Calculated properties

crystal  symmetry  functional  result
PdNb2S4Se2  C2/m, monoclinic  r2SCAN+D3(BJ)-ATM  unit cell volume (18 atoms) 367.3 Å³
Zr2N2S  P63/mmc  PET-OMAD-S (machine-learned potential)  conventional cell volume (Z = 2) 142.2 Å³
Fe4Pt  I4/m  WC  conventional cell volume (10 atoms) 122.9 Å³; volume per atom 12.29 Å³
Sr2MgB2S6  C2/m, monoclinic  SevenNet-l3i5 (machine-learned potential)  conventional cell volume (22 atoms) 471.3 Å³; volume per atom 21.42 Å³